Simulation summary

compound  space group  case  method  lowest optical phonon frequency at Γ (imaginary shown as negative) [cm-1]
NiRhF6  R-3  (0001) biaxial strain, ε = -2.4%  r²SCAN  153.5